DFT results

Within HSE06, CaBi4O9 in P2/c is found to have a calculated band gap E$_{g}$ of 2.2 eV.